Computed values

We ran r2SCAN on F6K2Pt (P-3m1) and found that its unit cell volume is 131.8 Å³ and its number of formula units Z is 1.
We ran PBEsol on Nb2Ta5 (I4/mmm) and found that its unit cell volume (14 atoms) is 246.6 Å³.
When Pb2SnS2Se (P3m1) is calculated with PBE, the unit cell volume is 163.8 Å³, the number of atoms in the cell is 6 and the volume per atom is 27.30 Å³.
When Cs2H6LaLi (Fm-3m) is calculated with r2SCAN, the unit cell volume (Z = 4) is 776.4 Å³.
We ran HISS on Mn5Si (R32) (remark: doubtful) and found that its unit cell volume (hexagonal axes) is 302.0 Å³ and its number of formula units Z is 3.
When ordered Zr1.5Ti0.5N (Amm2) is calculated with vdW-DF, the unit cell volume is 188.8 Å³ and the number of atoms in the cell is 12.
We ran r2SCAN on CaGe2Ru2 (P4/nmm) and found that its unit cell volume is 179.3 Å³ and its number of formula units Z is 2.
We ran PBEsol on Cu2Pd (P-3m1) and found that its unit cell volume (3 atoms) is 37.77 Å³ and its volume per atom is 12.59 Å³.
We ran r2SCAN on TiVC2 (Pmmn) and found that its unit cell volume (8 atoms) is 75.84 Å³ and its volume per atom is 9.480 Å³.
We ran r2SCAN on Gd7Mo12O48Pr (Cm) and found that its unit cell volume (Z = 2) is 2380 Å³.
We ran PET-OMat-S (machine-learned potential) on Ta4ReWMnFe (Pmm2) and found that its unit cell volume is 375.1 Å³, its number of formula units Z is 3 and its volume per atom is 15.63 Å³.
When O6P2Pd (Pmna) is calculated with HSE06, the unit cell volume is 256.2 Å³ and the number of atoms in the cell is 18.